Simulation summary

Within PET-OMAD, anharmonic (SCPH), at 300 K, on a structure that the potential relaxed and DFT didn't, CaIn$_{5}$O$_{8}$ (space group F$\bar{4}$3m) (temperature: 300) is found to have a volume at 300 K from SCPH with a machine-learned potential of 14.38 Å³ per atom and a lattice vibrational entropy at T = 300 K (SCPH, ML force field) of 321 J/(mol K).
Within DFT (r2SCAN), PdPt$_{8}$In$_{2}$ (space group Immm) is found to have an energy above the convex hull of 59 meV atom⁻¹, a cohesive energy of the solid of 5.21 eV atom⁻¹, a density of states at the Fermi level of 0.83 per eV per atom, an unrenormalized Sommerfeld coefficient γ$_{0}$ of 21.4 mJ/(mol K²), a volumetric mass density of 17.11 g/cc and a ΔH$_{f}$ (incl. SOC) of -0.250 eV atom⁻¹.
RbHgZnF$_{6}$ (space group C2/m) was studied in DFT (r2SCAN), where its energy above the convex hull equals 44 meV atom⁻¹, its cohesive energy of the solid equals 2.99 eV atom⁻¹, its density of states at the Fermi level equals 0.27 per eV per atom, its unrenormalized Sommerfeld coefficient γ$_{0}$ equals 5.67 mJ/(mol K²), its volumetric mass density equals 5.00 g/cc and its ΔH$_{f}$ (incl. SOC) equals -2.104 eV atom⁻¹.
Within r2SCAN+rVV10, WMo$_{3}$Te$_{2}$Se$_{2}$S$_{4}$ (space group P3m1) is found to have an energy above the convex hull of 58 meV atom⁻¹, a cohesive energy of the solid of 4.78 eV atom⁻¹, a density of states at the Fermi level of 0.06 per eV per atom, an unrenormalized Sommerfeld coefficient γ$_{0}$ of 1.7 mJ/(mol K²), a volumetric mass density of 6.87 g/cc and a ΔH$_{f}$ (incl. SOC) of -0.675 eV atom⁻¹.
Within r2SCAN+U, MgMn$_{5}$O$_{8}$ (space group I$\bar{4}$m2) is found to have a heat capacity C$_{v}$ at 50 K of 25 J/(mol K), a heat capacity C$_{v}$ at 100 K of 92 J/(mol K), a heat capacity C$_{v}$ at 200 K of 204 J/(mol K), a heat capacity C$_{v}$ at 298 K of 265 J/(mol K), a heat capacity C$_{v}$ at 600 K of 323 J/(mol K) and a heat capacity C$_{v}$ at 1000 K of 340 J/(mol K).
HfZrFe$_{7}$ (space group Cm) was studied in PBEsol+DMFT, where its γ equals 132.48 mJ/(mol K²).
Within DFT (r2SCAN), Sr$_{2}$PdAu$_{3}$ (space group Pmm2) is found to have an energy above the convex hull of 25 meV atom⁻¹, a cohesive energy of the solid of 3.73 eV atom⁻¹, a density of states at the Fermi level of 0.35 per eV per atom, an unrenormalized Sommerfeld coefficient γ$_{0}$ of 4.86 mJ/(mol K²), a volumetric mass density of 9.64 g/cc and a ΔH$_{f}$ (incl. SOC) of -0.727 eV atom⁻¹.
Ta$_{3}$CSe$_{3}$ (space group R$\bar{3}$) was studied in r2SCAN+rVV10, where its energy above the convex hull equals 82 meV atom⁻¹, its cohesive energy of the solid equals 6.64 eV atom⁻¹, its density of states at the Fermi level equals 0.39 per eV per atom, its unrenormalized Sommerfeld coefficient γ$_{0}$ equals 6.37 mJ/(mol K²), its volumetric mass density equals 10.2 g/cc and its ΔH$_{f}$ (incl. SOC) equals -0.802 eV atom⁻¹.
CuIn2AsTe2 (space group I-4m2) was studied in r2SCAN+rVV10, where its heat capacity C$_{v}$ at 50 K equals 64.2 J/(mol K), its heat capacity C$_{v}$ at 100 K equals 111.0 J/(mol K), its heat capacity C$_{v}$ at 200 K equals 138.0 J/(mol K), its heat capacity C$_{v}$ at 298 K equals 144.0 J/(mol K), its heat capacity C$_{v}$ at 600 K equals 148.2 J/(mol K) and its heat capacity C$_{v}$ at 1000 K equals 149.4 J/(mol K).
Within PBEsol+DMFT, NbMo$_{5}$ (space group C2/m) is found to have a γ of 8.556 mJ/(mol K²).
Within DFT (r2SCAN), Au3Ge2Sb2 (space group P-1) is found to have an energy above the convex hull of 123 meV atom⁻¹, a cohesive energy of the solid of 3.22 eV atom⁻¹, a density of states at the Fermi level of 0.39 per eV per atom, an unrenormalized Sommerfeld coefficient γ$_{0}$ of 6.37 mJ/(mol K²), a volumetric mass density of 10.72 g/cc and a ΔH$_{f}$ (incl. SOC) of 0.076 eV atom⁻¹.
As measured, AlSb (zincblende, F-43m) has a heat capacity of 46.4 J/(mol K) (298.15 K). aluminium antimonide (AlSb) (space group Pm$\bar{3}$n) was studied in a learned potential, harmonic, at constant volume, without any electrons' part, on a structure that the potential relaxed and DFT didn't, where its lattice specific heat C$_{v}$ at 298 K (harmonic phonons, ML potential) equals 45.4 J/(mol K).